Calculated properties

| compound | space group | method | softest optical mode frequency at q = 0 (negative if unstable) [cm-1] | directionally averaged linear coefficient of thermal expansion (CTE) at room temperature [×10⁻⁶ K⁻¹] | linear thermal expansivity normal to the c-axis at room temperature [×10⁻⁶ K⁻¹] | linear thermal expansivity along c at room temperature [×10⁻⁶ K⁻¹] | macroscopic Grüneisen parameter at room temperature | C_p at room temperature [J/(mol K)] | observed |
|---|---|---|---|---|---|---|---|---|---|
| rhombohedral BTO (BaTiO3) | R3m | PET-OMAD-S (machine-learned potential) | 163.9 | 8.074 | 9.664 | 4.896 | 1.044 | 102.50 | BaTiO3 (P4mm): linear thermal expansion coefficient = 15.7 10⁻⁶/K (single crystal, in the basal plane, 277 to 293 K), linear thermal expansion coefficient = 6.2 10⁻⁶/K (single crystal, along c, 277 to 293 K); BaTiO3 (phase not stated): linear thermal expansion coefficient = 10 10⁻⁶/K (273 to 1273 K, mean linear); BaTiO3 (tetragonal perovskite, P4mm): Grüneisen parameter = 1 (293 K); BaTiO3 (tetragonal, P4mm): heat capacity = 102 J/(mol K) |